At the DFT-PBEsol level, the Co-Cu compound CoCu5 (Cmmm) (with the lattice vectors of PdCu5) (remark: without LO-TO splitting) shows an ω_max(Γ) of 231 cm-1. At the DFT-r2SCAN level, Ba2Sr6Pt (Fm-3m) shows a Bader partial charge averaged over Ba sites of 0.44 e, a Bader partial charge averaged over Sr sites of 0.33 e and a Bader partial charge averaged over Pt sites of -2.84 e. At the DFT-r2SCAN level, Au2Ga2Se3S (C2) (calculated at 600 K) shows a lattice heat conductivity of 0.48 W/m·K, a lattice thermal conductivity κ_pure of isotopically pure material of 0.48 W/m·K, a lattice contribution to the thermal conductivity with 100 nm grains of 0.40 W/m·K, a thermal diffusivity due to phonons of 0.28 mm²/s, an isochoric heat capacity per unit volume of 1.70 MJ/(m³ K) and a mode-heat-capacity-weighted average anharmonic linewidth as a percentage of frequency of 6.8. At the DFT-r2SCAN level, the Zr-Ta-Cr compound ZrTaCr (Imma) shows a MFA critical temperature Tc of 1180 K and an asymptotic Curie temperature of -754 K. According to DFT-HSE06, Ni2CuAl4 (R3m) has a mean atomic volume of 13.5 Å³/atom. At the DFT-r2SCAN level, Na2Pd3O4 (Immm) (at 300 K) shows a median heat-carrier speed in the least thermally conductive direction of 1.8 km/s and a median τ of heat-carrying phonons along the direction of lowest κ of 17 ps. According to DFT-r2SCAN, Ge3(PO4)F3 (P1) has an average on-site force constant of Ge of 206 N/m, an average on-site force constant of P of 995 N/m, an average on-site force constant of O of 336 N/m and an average on-site force constant of F of 92 N/m. At the DFT-HSE06 level, FrCrBr3 (francium chromium bromide) (C2/m) shows a size of the largest magnetic moment inside any chromium atomic sphere of 3.56 μ_B.